DFT results

Calculations on TlZnPuS₃ in Cmcm with r²SCAN+rVV10 yield a magnetisation μ_0M of 0.39 T.
With r²SCAN+rVV10, we obtain for Cs₃PdS₂ in R3̄c a magnetisation μ_0M of 0.050 T.